Calculated properties

When TlS (TlS II, α-NaFeO2 type, R-3m) is measured, the optical gap is 1.0 eV (298 K, high-pressure phase retained at ambient pressure, uncertainty 0.1 eV, optical absorption). tetragonal TlS in I4/mcm (on the r2SCAN+rVV10 structure) was studied in LC-ωPBE, where its computed minimum vertical gap between the valence and conduction bands equals 5.65 eV.

TaMnIrAl in F-43m was studied in r2SCAN meta-GGA, where its elastic modulus c11 equals 432 GPa, its elastic modulus c12 equals 164 GPa and its elastic modulus c44 equals 149 GPa.

An O vacancy defect in BaAg2O2 in I41/amd, no. 141 was studied in DD-RSH-CAM, where its E(+1/+2) - E_VBM equals 0.77 eV, its E_CBM - E(+1/+2) equals 2.99 eV, its E(0/+1) - E_VBM equals 1.64 eV and its E_CBM - E(0/+1) equals 2.12 eV.

Al at the Ga position (site 1 of 3) in Zr3Ga5 in Cmcm, no. 63 (1 out of 20) was studied in r2SCAN meta-GGA, where its substitutional energy equals 0.18 eV.

Ca3Pd7In2 in R-3m, no. 166 was studied in r2SCAN meta-GGA, where its mean atoms-in-molecules (AIM) charge on Ca equals 1.40 e, its mean atoms-in-molecules (AIM) charge on Pd equals -0.70 e and its mean atoms-in-molecules (AIM) charge on In equals 0.35 e.

Within r²SCAN+rVV10, BaGaAlSe4 in P4/nbm, no. 125 is found to have a conduction-band density-of-states effective mass of 0.35 m₀, a CB effective density of states at 300 K of 5.1e+18 per cm³, an energy difference between the first and second conduction bands of 1.75 eV, a valence-band hole effective mass of 1.1 m₀, a density of states effective mass of holes of 2.9 m₀ and an effective density of states in the valence band at 300 K of 1.3e+20 per cm³.

MnTi5Se10 in P-1, no. 2 was studied in r2SCAN meta-GGA, where its bulk elastic modulus equals 44 GPa.

a WC-type zirconium monotelluride (11-20)/monoclinic arsenic trisulfide (010) stack was studied in r²SCAN+rVV10 (remark: this method failed a lab check: work of separation), where its work per unit area to separate the interface into two free surfaces equals 1.33 J/m^2.